GaAl$_2$P$_3$ (space group No. 9); Boltzmann equation in the hybrid HSE06; κ$_{ph}$ anisotropy ratio (max/min, 300 K, HSE06-BTE): 1.18; HSE06 Boltzmann-transport lattice thermal conductivity κ$_l$ along the poorest-conducting direction at 300 K: 36.23 W/m-K; average phonon linewidth as a percentage of frequency at 300 K from a BTE calculation at the HSE06 level: 0.41 %; mean phonon thermal conductivity at 300 K from Boltzmann transport with the HSE06 hybrid functional: 39.94 W/m-K; average lattice thermal conductivity at 300 K for a grain size of 20 nm (HSE06): 5.46 W/m-K